Computed values

Within EAM (force field), AlCuAg₂ (space group P3m1) is found to have a unit cell volume (Z = 1) of 63.31 Å³.
Within r2SCAN+rVV10, KBiS₂ (potassium bismuth sulfide) (space group P2₁/c) is found to have a volume of the conventional unit cell of 439.7 Å³ and a number of atoms in the cell of 16.
NaBiHf2O6 (space group Imm2) was studied in hybrid DFT (HSE06), where its cell volume (Z = 2) equals 264.4 Å³.
spinel ZnCr2S4 (space group Fd-3m) was studied in MACE-MPA-0 (machine-learned potential), where its unit cell volume equals 1017 Å³ and its number of formula units Z equals 8.
Within DFT-PBEsol, HfSi₂O₆ (space group C222) is found to have a unit-cell volume of 305.2 Å³ and a number of atoms in the cell of 18.
TiSr₂BaO₅ (space group P4/mmm) was studied in DFT (r2SCAN), where its conventional cell volume equals 138.4 Å³ and its number of formula units Z equals 1.
Within DFT (r2SCAN), Au2CuGa (space group Fm-3m) is found to have a unit cell volume of 246.1 Å³ and a number of atoms in the cell of 16.
Within DFT (r2SCAN), La2Ta2O7Cl2 (space group P42/m) is found to have a unit cell volume of 845.0 Å³ and a number of atoms in the cell of 52.
Within DFT (r2SCAN), AlCa₂O₃Br (space group P4/nmm) is found to have a cell volume of 208.9 Å³ and a number of formula units Z of 2.
TaSi₃CGe₃ (space group P3m1) was studied in DFT (r2SCAN), where its cell volume V equals 149.3 Å³ and its number of atoms in the cell equals 8.
Sn₅Hg₆MgCu₁₁BTe₂₄ (space group P1) was studied in HSEsol, where its conventional cell volume equals 1387 Å³ and its number of atoms in the cell equals 48.
Within DFT-PBEsol, PtCoFe₆ (space group P4/mmm) is found to have a cell volume V (Z = 1) of 94.23 Å³.